Calculated properties

When a (10-11)-oriented surface of Ti2AlN (R3m) (top layer N, then Ti) is calculated with r2SCAN, the work function is 4.67 eV.

When a (1 1 0)-oriented surface of CoBe5 (F-43m) (top layer CoBe3, then 2 Be) is calculated with r2SCAN, the work function is 4.49 eV.

We ran r2SCAN on a (1 1 0)-oriented surface of Hf3Ge (P42/n) (top layer 2 Hf, then HfGe) and found that its work function is 3.51 eV.

When a (1 1 0)-oriented surface of WAl12 (Im-3) (top layer a half layer of Al, then 2 Al and 2 Al) is calculated with r2SCAN, the work function is 4.02 eV.

We ran r2SCAN on a (3-1-24)-oriented surface of Ca3Ir2 (R-3) and found that its work function is 2.93 eV.

When the (100) surface of PtSnTe (Pca21) (13.0 Å film) is calculated with r2SCAN+SOC, the work function is 4.65 eV.

When the (11-20) surface of NaLi2Ru6O12 (P-6) (ending in Li (out of NaLi2) over O) is calculated with r2SCAN, the work function is 5.05 eV.

When a (0 1 0)-oriented surface of PtNi2B (Cmcm) (8.3 Å thick) is calculated with r2SCAN+rVV10, the work function is 5.32 eV.